## PbGeP2O8 (C2/c, No. 15), at a temperature of 300 K
r2SCAN meta-GGA results
median speed (heat carriers along the best direction): 1.8 km/s
median lifetime (heat carriers along the best direction): 0.88 ps

## Li2B3O4F3 (P2_12_12_1, No. 19), at a temperature of 300 K
r2SCAN meta-GGA results
median speed (heat carriers): 2.2 km/s

## K2CaSi2O8C (P6_322, No. 182), at a temperature of 300 K
r2SCAN meta-GGA results
median speed (heat carriers): 2.9 km/s

## Cr2CuSrO8 (P-1, No. 2), at a temperature of 300 K
r2SCAN meta-GGA results
median speed (heat carriers along the best direction): 1.8 km/s
median lifetime (heat carriers along the best direction): 1.1 ps